First-principles data

Compound  Symmetry  Theory  Result
CuRbSe  #63  r²SCAN  unit cell volume (12 atoms) 367.8 Å³; volume per atom 30.65 Å³
SnCu₃  #139  PET-OMAD-S (machine-learned potential)  conventional cell volume (8 atoms) 110.6 Å³
NaSrCdBi  F-43m  r²SCAN  cell volume (16 atoms) 497.2 Å³; volume per atom 31.07 Å³
Zr3PtNi2Ga3  P-62c  GGA-PBE  volume of the unit cell 298.4 Å³; number of atoms in the cell 18
Pd₃CuTe₆  #146  r²SCAN  unit-cell volume (hexagonal axes, Z = 3) 739.2 Å³
L12 Cu₃Au  #221  EAM (force field)  volume of the unit cell (4 atoms) 52.11 Å³
ordered Ba₀.₂₅Sr₀.₇₅  #225  GGA-PBEsol  unit cell volume 852.2 Å³; number of atoms in the cell 16; volume per atom 53.26 Å³
lime (CaO)  -  SevenNet-0 (machine-learned potential)  unit cell volume (8 atoms) 113.3 Å³; volume per atom 14.16 Å³